Computed values

1. LiZnPO4·H2O (space group Pna21), mobile electrons: HSE06 with spin–orbit coupling Seebeck coefficient at 900 K and a carrier concentration of 1e+18 cm⁻³ -556 μV K⁻¹, Seebeck coefficient at 900 K and a carrier concentration of 1e+19 cm⁻³ -359 μV K⁻¹, Seebeck coefficient at 900 K and a carrier concentration of 1e+20 cm⁻³ -174 μV K⁻¹
2. lanthanum hafnium tantalum oxide (LaHfTaO6) (space group P-31c), p-type conduction: HSE06 with spin–orbit coupling Seebeck coefficient at 900 K and a carrier concentration of 1e+18 cm⁻³ 822 μV K⁻¹, Seebeck coefficient at 900 K and a carrier concentration of 1e+19 cm⁻³ 624 μV K⁻¹, Seebeck coefficient at 900 K and a carrier concentration of 1e+20 cm⁻³ 426 μV K⁻¹, Seebeck coefficient at 900 K and a carrier concentration of 1e+21 cm⁻³ 231 μV K⁻¹
3. barium strontium oxide (Ba2SrO3) (space group Immm), p-type conduction: HSE06 with spin–orbit coupling Seebeck coefficient at 900 K and a carrier concentration of 1e+18 cm⁻³ 796 μV K⁻¹, Seebeck coefficient at 900 K and a carrier concentration of 1e+19 cm⁻³ 598 μV K⁻¹, Seebeck coefficient at 900 K and a carrier concentration of 1e+20 cm⁻³ 400 μV K⁻¹, Seebeck coefficient at 900 K and a carrier concentration of 1e+21 cm⁻³ 204 μV K⁻¹
4. gold aluminum telluride (AuAlTe2) (space group Ibam), mobile electrons: r²SCAN with spin–orbit coupling Seebeck coefficient at 900 K and a carrier concentration of 1e+18 cm⁻³ -461 μV K⁻¹, Seebeck coefficient at 900 K and a carrier concentration of 1e+19 cm⁻³ -269 μV K⁻¹, Seebeck coefficient at 900 K and a carrier concentration of 1e+20 cm⁻³ -112 μV K⁻¹